{"formula": "Sn₇Bi₄Te₁₃", "sg": "P-1", "xc": "r²SCAN+rVV10", "theoretical density [g/cm^3]": 6.80, "formation energy with respect to competing phases [meV per atom]": 26, "energy of cohesion [eV atom⁻¹]": 3.05}
{"formula": "indium digermanate", "sg": "Fd-3m", "xc": "HSE06, of the electrons alone, at long wavelengths", "birefringence": 0.000, "refractive index (RI)": 2.015}
{"formula": "monoclinic HfO₂(11-1)/HgCdO₂(100) stack", "xc": "r²SCAN+rVV10", "W_sep [J/m²]": 1.48, "minimum interfacial distance [Å]": 2.12, "interface dipole potential [eV]": 1.05}
{"formula": "zeolite ABW-type LiZnAsO₄·H₂O", "xc": "DFT (r2SCAN)", "hull distance [meV per atom]": 15, "energy of cohesion [eV atom⁻¹]": 4.02, "theoretical density [g/cm^3]": 3.29}
{"formula": "Rh₂BaSi₉", "sg": "C2/c", "xc": "HSE06+SOC", "σ_3/τ (undoped, 300 K) [×10¹⁸ per Ω m s]": 0.0018, "σ_3/τ (undoped, 600 K) [×10¹⁸ per Ω m s]": 0.14, "σ_3/τ (undoped, 900 K) [×10¹⁸ per Ω m s]": 0.81}
{"formula": "Sn₃Pd₄Ca₂", "sg": "Cmce", "xc": "DFT (r2SCAN)", "imaginary part of the interband dielectric function at 0.5 eV": 88, "imaginary part of the interband dielectric function at 0.75 eV": 62, "imaginary part of the interband dielectric function at 1 eV": 39, "imaginary part of the interband dielectric function at 1.25 eV": 26, "imaginary part of the interband dielectric function at 1.5 eV": 18, "imaginary part of the interband dielectric function at 2 eV": 9.7}
{"formula": "osmium(VII) oxide pentafluoride", "sg": "Pna2₁", "xc": "r²SCAN+rVV10", "theoretical E_g^dir [eV]": 1.33, "theoretical band gap in the presence of spin-orbit coupling [eV]": 1.13}
{"formula": "BaNi2Si2", "sg": "Cmcm", "xc": "DFT (r2SCAN)", "plasma frequency [eV]": 3.2, "root-mean-square Fermi velocity [×10⁶ m/s]": 0.49, "logarithmic moment ω_ln of the Eliashberg function [meV]": 18, "α²F(ω)/ω-weighted RMS phonon energy [meV]": 25, "electron-phonon coupling constant λ times mean square phonon energy [meV²]": 130, "phonon energy at which the cumulative electron-phonon coupling λ(ω) reaches half its total [meV]": 19}